DFT results

PBEsol predicts that Sr4SbNBr2 (space group P21/m) has a unit cell volume of 489.1 Å³ and a number of atoms in the cell of 16. r2SCAN+rVV10 gives cubic Ba-Ir compound Ba2Ir (space group Fm-3m) a unit cell volume (Z = 4) of 403.8 Å³. revPBE predicts that Na2MnGe2Se6 (space group I4/mcm) has a unit cell volume of 1302 Å³ and a number of atoms in the cell of 44. r2SCAN+rVV10 gives zinc-blende CdS (space group F-43m) a unit cell volume (Z = 4) of 200.1 Å³. rev-vdW-DF2 gives tetragonal Ni4GeSi (space group P4/mmm) a unit cell volume of 77.24 Å³ and a number of formula units Z of 1. r2SCAN predicts that Sc2ZrNi4Ge2Si2 (space group Immm) has a unit cell volume (Z = 2) of 316.8 Å³ and a volume per atom of 14.40 Å³. r2SCAN predicts that CuMg6ZnO8 (space group P4/mmm) has a unit cell volume (Z = 1) of 149.6 Å³ and a volume per atom of 9.350 Å³. r2SCAN+U+rVV10 gives Cs7Fe2Cl11 (space group C2/m) a unit cell volume (Z = 2) of 1241 Å³. r2SCAN gives BaZnGa (space group P-6m2) a unit cell volume of 85.95 Å³ and a number of formula units Z of 1. MACE-MPA-0 (machine-learned potential) gives tetragonal La-Ti-Co-Pd compound LaTi2CoPd (space group I4mm) a unit cell volume of 194.6 Å³, a number of formula units Z of 2 and a volume per atom of 19.46 Å³. r2SCAN+rVV10 gives orthorhombic platinum phosphide (Pt3P4) (space group Pbca) a unit cell volume (Z = 4) of 457.2 Å³ and a volume per atom of 16.33 Å³. MACE-MPA-0 (machine-learned potential) gives orthorhombic In2Ga2PAsSb2 (space group Amm2) a unit cell volume of 462.1 Å³ and a number of formula units Z of 2.